D011 nickel trialuminide (NiAl3)
functional: r2SCAN meta-GGA
isochoric heat capacity (50 K): 11.2 J/(mol K)
isochoric heat capacity (100 K): 42.0 J/(mol K)
isochoric heat capacity (200 K): 76.4 J/(mol K)
isochoric heat capacity (298 K): 88.0 J/(mol K)
isochoric heat capacity (600 K): 96.8 J/(mol K)
isochoric heat capacity (1000 K): 98.8 J/(mol K)

hexagonal Zr3Cu4Ge2 (P-62m)
functional: r2SCAN meta-GGA
isochoric heat capacity (50 K): 54.0 J/(mol K)
isochoric heat capacity (100 K): 139.5 J/(mol K)
isochoric heat capacity (200 K): 197.1 J/(mol K)
isochoric heat capacity (298 K): 211.5 J/(mol K)
isochoric heat capacity (600 K): 221.4 J/(mol K)
isochoric heat capacity (1000 K): 223.2 J/(mol K)

tetragonal RbNaS (P4/nmm)
functional: r²SCAN+rVV10
isochoric heat capacity (50 K): 28.5 J/(mol K)
isochoric heat capacity (100 K): 52.8 J/(mol K)
isochoric heat capacity (200 K): 67.8 J/(mol K)
isochoric heat capacity (298 K): 71.4 J/(mol K)
isochoric heat capacity (600 K): 74.1 J/(mol K)
isochoric heat capacity (1000 K): 74.4 J/(mol K)

monoclinic CaBiCuS3 (P21/m)
functional: r2SCAN meta-GGA
isochoric heat capacity (50 K): 49.8 J/(mol K)
isochoric heat capacity (100 K): 99.0 J/(mol K)
isochoric heat capacity (200 K): 132.6 J/(mol K)
isochoric heat capacity (298 K): 141.6 J/(mol K)
isochoric heat capacity (600 K): 147.6 J/(mol K)
isochoric heat capacity (1000 K): 148.8 J/(mol K)